Sn₂As₃P (Imm2) | r2SCAN | magnetic moment per formula unit: 0.00 μB